Calculated properties

GaInN2 in R3m, no. 160 | PET-OMat-S (machine-learned potential) | lowest optical phonon frequency at Γ (imaginary shown as negative) 65.25 1/cm
ZnIrMg4 in I4/mcm, no. 140, 193Ir Mössbauer resonance | DFT (r2SCAN) | δ(Ir) relative to metallic Ir 0.74 mm/s